Crystal, Space group, Theory, Spin splitting ΔE_VB [meV], Linear spin-splitting coefficient for holes [eV Å], Conduction-electron spin splitting [meV]
Al2S2BrCl, "Cm, #8", r2SCAN with spin–orbit coupling, 0.00, 0.09, 1